Simulation summary

| Crystal | Symmetry | Theory | Ratio of absorption cross-section to particle volume for a small sphere suspended in water at wavelengths of 400 to 700 nm [μm²/μm³] | Ratio of absorption cross-section to particle volume for a small sphere suspended in water at wavelengths of 700 to 1350 nm [μm²/μm³] |
|---|---|---|---|---|
| Mg<sub>5</sub>PtAu<sub>2</sub> | #55 | r2SCAN | 18 | 2.1 |